Computed values

* NiIrSrSb2 (100) (P4/nmm, no. 129), t_film = 6.8 Å: PBEsol+DMFT electronic specific heat coefficient 12.750 mJ/(mol K²)